Simulation summary

crystal & symmetry & method & remark & net moment per formula unit [μB] \\
\hline
orthorhombic AgFeGe$_2$O$_6$ & #21 & DFT (r2SCAN) & - & 0.00 \\
NbV2Pt & Ama2 & DFT (r2SCAN) & - & 0.00 \\
wurtzite-derived Zn$_2$SbN$_3$ & - & DFT (r2SCAN) & - & 0.00 \\
rhombohedral PrYMg$_6$ intermetallic & #166 & DFT (r2SCAN) & 4f moments left out & 0.00 \\
Cs2CuTaSe4 & Fddd & r²SCAN+rVV10 & - & 0.00 \\
orthorhombic rubidium lead oxide Rb$_2$PbO$_3$ & #36 & r²SCANh & - & 0.00 \\
tetragonal KGd$_3$MgHfO$_8$ & #113 & DFT (r2SCAN) & the magnetic order is undecided & 0.00 \\
ZrNb4CrN6 & P3m1 & DFT (PBE) & another spin order may be lower & 2.16 \\